Simulation summary

crystal & space group & system & functional & result \\
\hline
tetragonal FeGa$_3$Rh$_4$ & P4/mmm, no. 123 & - & r²SCAN & enthalpy of formation -0.64 eV/atom \\
trigonal ordered Rb$_{0.5}$Na$_{0.5}$PbAs & P3m1, no. 156 & temp. 300 K & r²SCAN+rVV10 & median speed of the phonons responsible for heat conduction along the easiest heat-flow direction 1.1 km s⁻¹; τ$_{median}$ of heat carriers along the axis of largest κ 12 ps \\
triclinic PbC$_{12}$N$_4$H$_{10}$Cl$_2$ & P$\bar{1}$, no. 2 & - & r²SCAN+rVV10 & enthalpy of formation -0.07 eV/atom \\
hexagonal InTe & P6$_3$/mmc, no. 194 & - & r²SCAN+rVV10 & reflectivity (450 nm) 47 %; reflectivity (550 nm) 45 %; reflectivity (633 nm) 35 %; reflectivity (650 nm) 34 % \\